{"formula": "V-Co-Ni compound VCoNi2", "sg": "Amm2, no. 38", "xc": "r2SCAN meta-GGA", "states at the Fermi level [per eV per atom]": 0.68}
{"formula": "Y5BTe2", "sg": "Pbam", "xc": "r²SCAN+rVV10", "nearest neighbours (Y–B) [Å]": 2.57, "nearest neighbours (Y–Te) [Å]": 3.13}
{"formula": "W-Mo compound W3Mo", "sg": "P4/mmm, no. 123", "xc": "PBEsol + SOC", "electron phonon coupling lambda": 0.30, "three lowest branches share of lambda [%]": 24, "superconducting temperature [K]": 0.00, "superconducting temperature anisotropic [K]": 0.00, "Sommerfeld coefficient with phonon enhancement [mJ/(K² mol of formula units)]": 5.4, "states of both spins at Fermi level [per eV per atom]": 0.44}
{"formula": "Na2Lu2B2TeO10", "sg": "P2_1/c, no. 14", "xc": "r2SCAN meta-GGA", "shear modulus [GPa]": 52.1, "Young's modulus [GPa]": 136, "Poisson ratio": 0.30, "density [g/cm³]": 5.91, "hydrostatic bulk modulus [GPa]": 114, "universal anisotropy index": 0.51}
{"formula": "KLiUTe3 (potassium lithium uranium telluride)", "sg": "Cmcm, no. 63", "xc": "r²SCAN+rVV10", "field gradient Vzz (K) [×10²¹ V/m²]": 0.198, "field gradient's asymmetry (K)": 0.33, "quadrupole coupling size (K) [MHz]": 0.288, "highest NQR line (K) [MHz]": 0.147, "field gradient Vzz (Li) [×10²¹ V/m²]": -0.03, "field gradient's asymmetry (Li)": 0.84}
{"formula": "Ca-Zn compound CaZn2", "sg": "Fd-3m, no. 227", "xc": "r2SCAN meta-GGA", "permittivity at 633 nm (ε1)": -17, "permittivity at 633 nm (ε2)": 8.1}
{"formula": "In3AlN3As", "sg": "P3m1, no. 156", "case": "lattice fixed to that of In3AlN3P", "xc": "DFT (PBEsol)", "density of states within about 0.2 eV of the Fermi level [states/eV per atom]": 0.159}
{"formula": "KLuBeF6 (potassium lutetium beryllium fluoride)", "sg": "P2_1/m, no. 11", "xc": "r2SCAN meta-GGA", "electron mass (along b) [m_e]": 0.58, "electron mass (at 2° from [101]) [m_e]": 0.59, "electron mass (at 4° from [10−1]) [m_e]": 0.65}
{"formula": "K2TiF5 (potassium titanium fluoride)", "sg": "Pnma, no. 62", "xc": "HSE06 hybrid DFT", "sizes of the largest moments within atomic spheres (Ti) [μB]": 0.70}
{"formula": "Ca4GeN4", "sg": "P21/c", "case": "Ni on Ge's site", "xc": "r²SCAN with HSE06 band edges", "transition level above valence band (-1/-2) [eV]": 2.43, "transition level below conduction band (-1/-2) [eV]": 0.03}
{"formula": "RbCuAsCl6", "sg": "C2, no. 5", "xc": "r²SCAN+rVV10", "hole mass (along a) [m_e]": 5.3, "hole mass (along c) [m_e]": 34}
{"formula": "K2CePd3S6 (potassium cerium palladium sulfide)", "sg": "Fmmm, no. 69", "xc": "r²SCAN+rVV10", "volume [Å³/atom]": 24}
{"formula": "ordered ZnTe0.5Se0.5", "sg": "I-42d, no. 122", "case": "vacant Se site, under the most favorable growth conditions for the defect", "xc": "r²SCAN+rVV10 with HSE06 band edges", "remark": "further charges may be stable", "formation energy with Fermi level at valence band top (charge +2) [eV]": 0.38, "formation energy with Fermi level at valence band top (charge +1) [eV]": 1.70, "formation energy with Fermi level at valence band top (charge 0) [eV]": 2.17, "formation energy with Fermi level at valence band top (charge -1) [eV]": 3.91, "formation energy with Fermi level at valence band top (charge -2) [eV]": 5.56}
{"formula": "Ta3Mn3C (tantalum manganese carbide)", "sg": "P4/mmm, no. 123", "xc": "r2SCAN meta-GGA", "density [g/cm³]": 11.58, "energy above competing phases [meV/atom]": 179, "cohesive energy [eV/atom]": 6.04, "states at Fermi level [per eV per atom]": 0.55}
{"formula": "CsCl-type ThTe(110)/orthorhombic CaSO4(001) junction", "xc": "r²SCAN+rVV10", "shortest distance across [Å]": 2.66, "interface dipole [eV]": -0.108}
{"formula": "ordered CuI0.5Br1.5", "sg": "Pm, no. 6", "xc": "r²SCAN+rVV10", "distance to the next valence band of its spin [eV]": 0.28}